Computed values

r2SCAN+rVV10 gives zinc-blende GaSb [F4̄3m] (600 K) a third-order anharmonic force in classically sampled thermal configurations as a percent of the harmonic force of 25, a percent of heat-carrying phonon scattering due to four-phonon processes of 33 and a coherence contribution to lattice thermal conductivity in percent of 1.

r2SCAN+rVV10 gives ScAcNa₂Te₄ [P2/m] an avg. Bader vol. (Na) of 10.4 Å^3, an avg. Bader vol. (Sc) of 12.7 Å^3, an avg. Bader vol. (Ac) of 26.5 Å^3 and an avg. Bader vol. (Te) of 50.2 Å^3.

G0W0 from r2SCAN, plus r2SCAN's shift by spin-orbit coupling gives Sc₂CdS₄ [Fd3̄m] (using the r²SCAN-relaxed structure) a computed Eg of 2.44 eV. When Sc2CdS4 (Fd-3m) is measured, the band gap is 2.3 eV (spinel).

r2SCAN predicts that Zn₇Au₄Ba₃ [C2/m] (remark: metallic, and in good metals electrons carry most of the heat) has a B/G of 2.61, a longitudinal acoustic velocity of 2.82 km s⁻¹, a transverse speed of sound of 1.42 km s⁻¹, a Debye velocity of 1.59 km s⁻¹, a Debye temperature θD of 167 K and a minimum phonon thermal conductivity of 0.39 W/m·K.